Nb3SnH [Ama2]
functional: PBEsol, quasi-harmonic to first order, at constant pressure
isobaric heat capacity Cp at room temperature (PBEsol): 99.0 J/(mol K)